Computed values

| crystal | space group | method | result |
|---|---|---|---|
| LaCoRuGa2 | I-4m2 | r²SCAN | E above hull 112 meV per atom; crystal binding energy relative to isolated atoms 4.53 eV/atom; total DOS at the Fermi energy 0.32 per eV per atom; band value of the electronic specific heat coefficient 3.70 mJ/(mol K²); calculated density 8.01 g/cm^3 |
| BaCuAg | P-6m2, no. 187 | r²SCAN | E above hull 54 meV per atom; crystal binding energy relative to isolated atoms 3.06 eV/atom; total DOS at the Fermi energy 0.38 per eV per atom; band value of the electronic specific heat coefficient 2.67 mJ/(mol K²); calculated density 6.26 g/cm^3 |
| LaHg2Cd | Fm-3m, no. 225 | r²SCAN | E above hull 0.0 meV per atom; crystal binding energy relative to isolated atoms 2.00 eV/atom; total DOS at the Fermi energy 0.41 per eV per atom; band value of the electronic specific heat coefficient 3.88 mJ/(mol K²); calculated density 10.74 g/cm^3; spin-orbit-corrected formation energy per atom -0.558 eV/atom |
| V12Ga3Sn | Pmmm | r²SCAN | E above hull 44 meV per atom; crystal binding energy relative to isolated atoms 4.44 eV/atom; total DOS at the Fermi energy 0.96 per eV per atom; band value of the electronic specific heat coefficient 36.2 mJ/(mol K²); calculated density 6.88 g/cm^3; spin-orbit-corrected formation energy per atom -0.201 eV/atom |
| CuPd2Te2 | Ibam, no. 72 | r²SCAN | E above hull 87 meV per atom; crystal binding energy relative to isolated atoms 3.54 eV/atom; total DOS at the Fermi energy 0.56 per eV per atom; band value of the electronic specific heat coefficient 6.65 mJ/(mol K²); calculated density 9.02 g/cm^3; spin-orbit-corrected formation energy per atom -0.201 eV/atom |
| RbErO2 | R-3m, no. 166 | r²SCAN | vibrational entropy at 50 K 11.6 J/(mol K); vibrational entropy at 100 K 35.6 J/(mol K); vibrational entropy at 200 K 78.8 J/(mol K); vibrational entropy at 298 K 111.2 J/(mol K); vibrational entropy at 600 K 175.6 J/(mol K); vibrational entropy at 1000 K 225.6 J/(mol K) |
| La2RhPt3Ga4 | P-4m2, no. 115 | r²SCAN | E above hull 0.0 meV per atom; crystal binding energy relative to isolated atoms 5.22 eV/atom; total DOS at the Fermi energy 0.63 per eV per atom; band value of the electronic specific heat coefficient 14.7 mJ/(mol K²); calculated density 10.73 g/cm^3; spin-orbit-corrected formation energy per atom -1.046 eV/atom |
| RuBiO4 | P2_1/c, no. 14 | PBEsol+DMFT | Sommerfeld constant 23.934 mJ/(mol K²) |